Task: estimate the DFT-r2SCAN result for N2TiY2 (P4/nmm).
Answer: cell volume 155.6 Å³ and number of atoms in the cell 10

Q: What does DFT-PBEsol give for scheelite-type BaWO4 (I41/a)?
A: The cell volume (Z = 4) is 394.8 Å³.

Q: What does DFT-r2SCAN give for AlCe3 (P63/mmc)?
A: The cell volume (8 atoms) is 211.4 Å³.

Task: estimate the optB86b-vdW result for AlNi7 (Fm-3m).
Answer: cell volume (32 atoms) 346.9 Å³ and volume per atom 10.84 Å³

Task: estimate the DFT-r2SCAN result for Bi3Sb2Te2 (C2/m).
Answer: cell volume 499.4 Å³, number of atoms in the cell 14 and volume per atom 35.67 Å³

Q: What does DFT-PBEsol give for AgAl3Mn4 (P4/mmm)?
A: The cell volume (Z = 1) is 99.36 Å³.

Q: What does r2SCAN+rVV10 give for Bi4GeIn4 (I4/m)?
A: The cell volume (Z = 2) is 500.8 Å³.

Q: What does DFT-r2SCAN give for CuIrNbRu (Pmmm)?
A: The cell volume (Z = 1) is 56.80 Å³ and the volume per atom is 14.20 Å³.

Q: What does DFT-HSE06 give for Fr4Sb2Zn (R-3m)?
A: The cell volume (hexagonal axes) is 1181 Å³ and the number of atoms in the cell is 21.

Task: estimate the DFT-PBEsol result for Hf3Pd (P4/mmm).
Answer: cell volume 77.52 Å³ and number of formula units Z 1

Q: What does MACE-MPA-0+D3(BJ) (machine-learned potential) give for AsAu2O8Sb (C2) (remark: doubtful: it relaxed to a cell whose proportions differ from the given one's by over 8%)?
A: The cell volume is 399.6 Å³, the number of formula units Z is 2 and the volume per atom is 16.65 Å³.

Q: What does r2SCAN+rVV10 give for S5SeSn2W (P3m1)?
A: The cell volume is 196.5 Å³ and the number of atoms in the cell is 9.